Computed values

Compound, Space group, Method, Result
Y₂Ge₃N₄, P4̄2₁m, HSE06, volume of the conventional unit cell (Z = 2) 273.1 Å³; volume per atom 15.17 Å³
ScPdGa, P6̄m2, MACE-MPA-0 (machine-learned potential), volume of the conventional unit cell 53.00 Å³; number of formula units Z 1
TiPdCuIn, F4̄3m, PET-OMat-S (machine-learned potential), volume of the conventional unit cell 257.4 Å³; number of atoms in the cell 16
bismuth arsenide, R3m, r2SCAN+D4, "volume of the conventional unit cell (hexagonal axes, 6 atoms) 168.1 Å³"
In2AlN2Sb, P3m1, MACE-MPA-0 (machine-learned potential), volume of the conventional unit cell (Z = 1) 125.1 Å³; volume per atom 20.86 Å³
CuPt7O16, P-1, r2SCAN, volume of the conventional unit cell 255.1 Å³; number of formula units Z 1; volume per atom 10.63 Å³
Pt2CuAs, Fm-3m, r2SCAN-L, volume of the conventional unit cell (Z = 4) 242.2 Å³; volume per atom 15.14 Å³
Li₂SO₄·H₂O, P2₁, r2SCAN+rVV10, volume of the conventional unit cell 197.8 Å³; number of formula units Z 2; volume per atom 9.890 Å³